Computed values

Within r2SCAN meta-GGA, RbIrS2 (rubidium iridium sulfide) (R-3m) is found to have a cell volume per atom of 21.1 Å³/atom.
Within r2SCAN meta-GGA, strontium metasilicate (SrSiO3) (P212121) is found to have a mean Bader effective charge QB of Sr of 1.68 e, a mean Bader effective charge QB of Si of 3.30 e and a mean Bader effective charge QB of O of -1.66 e.
HfFe2Si2 (hafnium iron silicide) (I4/mmm) was studied in r2SCAN meta-GGA, where its average atomic basin volume of hafnium from Bader analysis equals 13.7 Å^3, its average atomic basin volume of iron from Bader analysis equals 12.1 Å^3 and its average atomic basin volume of silicon from Bader analysis equals 16.1 Å^3.
Within r2SCAN meta-GGA, VSi2I6 (C2/m) is found to have a net spin moment of 0.33 Bohr magnetons per atom.
Within r2SCAN meta-GGA, xenotime holmium phosphate is found to have a vibrational free energy at 50 K of 89 meV atom⁻¹, a vibrational free energy at 100 K of 88 meV atom⁻¹, a vibrational free energy at 200 K of 81 meV atom⁻¹, a vibrational free energy at 298 K of 67 meV atom⁻¹, a vibrational free energy at 600 K of -7 meV atom⁻¹ and a vibrational free energy at 1000 K of -156 meV atom⁻¹.
Within DFT-LDA, AgPN2 (I-42d) is found to have a cell volume per atom of 10.7 Å³/atom.
monolayer Bi2Te3 on V(110) was studied in r2SCAN+rVV10 with HSE06 band edges (remark: the sheet didn't stay whole; this method failed a lab check: a barrier's change between two contacts, against spectra), where its p-type SBH equals 1.03 eV.
intermetallic Ni5Al (Cmmm) (uniaxial strain ε = -4.5% along [001]) was studied in EAM (force field), where its cell volume per atom equals 10.9 Å³/atom.
Ba2AuP (barium gold phosphide) (Fm-3m) was studied in r2SCAN meta-GGA, where its incompressibility equals 41 GPa.
copper(III) fluoride (CuF3) (R-3c) was studied in r2SCAN meta-GGA, where its energy separation to the next valence band of the same spin equals 0.00 eV.
P-type carriers in Ca6 O1 Si2 (Fm-3m) was studied in HSE06 + SOC, where its (PF/τ)_max (300 K) equals 23 ×10¹⁰ W/(m K² s), its (PF/τ)_max (600 K) equals 39 ×10¹⁰ W/(m K² s) and its (PF/τ)_max (900 K) equals 51 ×10¹⁰ W/(m K² s).
Ba3ZnFe2O9 (barium zinc iron oxide) (P-3m1) was studied in HSE06 hybrid DFT, where its calculated band gap equals 0.00 eV.
Ca1 Ge1 O8 S2 (R-3m) was studied in HSE06+BSE, where its binding energy of the first direct exciton equals 0.841 eV, its first bright exciton energy EX equals 4.445 eV and its refractive index at 589 nm including excitonic effects equals 1.903.
Within PET-OMat-S (machine-learned potential), Y4Ga2N (yttrium gallium nitride) (I4/mmm) is found to have a c44 of 15.45 GPa, a polycrystalline Poisson's ratio ν (Hill average) of 0.325, a polycrystalline longitudinal sound velocity of 4.621 km s⁻¹, a polycrystalline shear wave velocity of 2.353 km s⁻¹ and a Debye temperature derived from elastic moduli of 274.4 K.
C24H15F6O8SbS8 (P-1) was studied in r2SCAN+D3(BJ), where its ΔEf equals -0.49 eV per atom.
Within r2SCAN meta-GGA, intermetallic Sr3Rh2Zn (R-3c) is found to have an elastic stiffness constant C11 of 68.0 GPa, an elastic stiffness constant C12 of 29.3 GPa, an elastic stiffness constant C13 of 29.4 GPa, an elastic stiffness constant C33 of 126 GPa, an elastic stiffness constant C44 of 16.3 GPa and an elastic stiffness constant C14 of 0.1 GPa.